Calculations on Sc4SbTe3 (I4/mmm) with PBEsol with spin–orbit coupling yield a phonon energy ħω below which 50% of the resistivity ρ(77 K) arises of 11 meV.